DFT results

Compound & Symmetry & Method & Formation energy from the elements [eV/atom] & expt. \\
\hline
HfSn3S6Se2 & C2/m & DFT (PBEsol) & -0.64 & - \\
gadolinium cuprate & I4/mmm, No. 139 & revPBE+D3 & -2.60 & - \\
CuPuF6 & P-1 & r2SCAN+U & -3.05 & - \\
CaIrO3-type magnesium metasilicate & - & r2SCAN meta-GGA & -2.82 & MgSiO3 (I): formation enthalpy -1548.9 kJ/mol (298.15 K, HF solution calorimetry) \\